DFT results

Calculations on tetragonal CaSi$_{2}$ [I4/mmm, no. 139] with DFT (PBEsol) yield a volume of the conventional unit cell (Z = 2) of 132.7 Å³.